With DFT (r2SCAN), we obtain for cubic RuFeCrSi in F$\bar{4}$3m, cubic a net moment per formula unit of 0.00 μB.
With DFT (r2SCAN), we obtain for cubic Al$_4$In$_3$Sr$_{11}$ in Fm$\bar{3}$m, cubic a net moment per formula unit of 0.00 μB.
With DFT (r2SCAN), we obtain for Ir2Be2Zn in I4/mmm a net moment per formula unit of 0.00 μB.
With DFT (r2SCAN), we obtain for Ti2Ta14WSi4B18 in Cmmm a net moment per formula unit of 0.00 μB.
Calculations on orthorhombic BiCl$_3$ in Immm, orthorhombic with r²SCAN+rVV10 yield a net moment per formula unit of 0.00 μB.
With r²SCANh, we obtain for tetragonal In$_3$CuSb$_2$Te$_2$ in P$\bar{4}$m2, tetragonal a net moment per formula unit of 0.00 μB.
With r²SCAN+rVV10, we obtain for CsLa3O2N2 in Cm a net moment per formula unit of 0.00 μB.
Calculations on hexagonal Hg$_2$U in P6/mmm, hexagonal with DFT (LDA) (remark: other calculations of this phase find no net moment) yield a net moment per formula unit of 2.96 μB.
With DFT (r2SCAN), we obtain for tetragonal IrLi$_2$Sb in P4/nmm, tetragonal a net moment per formula unit of 0.00 μB.
With DFT-PBEsol, we obtain for tetragonal Ni$_3$Mo$_2$CoGeSi$_5$ in P4mm, tetragonal a net moment per formula unit of 0.32 μB.
With hybrid DFT (HSE06), we obtain for monoclinic AlGaLu$_2$O$_6$ in P2$_1$/c, monoclinic a net moment per formula unit of 0.00 μB.
Calculations on SrEu2Ag6Si6 in Fmmm with TASK (remark: another spin order may be lower) yield a net moment per formula unit of 13.67 μB.
With DFT (r2SCAN), we obtain for Al5BiP4 in P21 a net moment per formula unit of 0.00 μB.
With DFT-PBE, we obtain for Cs2Au3S2I in R-3m a net moment per formula unit of 0.00 μB.
With PBE+U, we obtain for tetragonal SnV$_2$HfO$_8$ in I$\bar{4}$2m, tetragonal (remark: another spin order may be lower) a net moment per formula unit of 2.00 μB.
With DFT-PBE, we obtain for GdCu in Pm-3m (remark: other calculations of this phase find no net moment) a net moment per formula unit of 7.15 μB.